{"compound": "C12H9MnO3S", "space_group": "P21/m", "method": "r2SCAN+rVV10", "cell volume [Å³]": 552.2, "number of formula units Z": 2}